Computed values

r²SCAN predicts that BaSn(BO$_{3}$)$_{2}$ (R$\bar{3}$) has a per-atom electron population of the occupied Ba(5p) states of 5.9, a centroid of the occupied Ba 5p PDOS (E$_{VBM}$ = 0) of -10.03 eV, a per-atom electron population of the occupied Sn(5s) states of 0.6, a centroid of the occupied Sn 5s PDOS (E$_{VBM}$ = 0) of -7.27 eV, a per-atom electron population of the occupied Sn(5p) states of 1.0 and a centroid of the occupied Sn 5p PDOS (E$_{VBM}$ = 0) of -4.73 eV.